With r²SCAN, we obtain for BaAu4Sn in F-43m, cubic a formation energy per atom of -0.37 eV atom⁻¹. With SevenNet-0 (machine-learned potential), we obtain for Ti2Rh in I4/mmm, tetragonal a formation energy per atom of -0.67 eV atom⁻¹. With r²SCAN+rVV10, we obtain for FrCl4F in C2/m a formation energy per atom of -1.07 eV atom⁻¹. Calculations on NiScRhO5 in P-1, triclinic with r²SCAN+U yield a formation energy per atom of -1.83 eV atom⁻¹. With MS2, we obtain for CuRh3 in P4/mmm, tetragonal (remark: doubtful: it includes the strain energy of another functional's geometry) a formation energy per atom of 0.05 eV atom⁻¹. With SevenNet-l3i5 (machine-learned potential), we obtain for ScZrNi4Al2 in P-6m2, hexagonal a formation energy per atom of -0.62 eV atom⁻¹. Calculations on Pd2As in Cmc2_1, orthorhombic with r²SCAN yield a formation energy per atom of -0.37 eV atom⁻¹. With r²SCAN+rVV10, we obtain for YBiIrSe5 in Pmn21 a formation energy per atom of -0.87 eV atom⁻¹.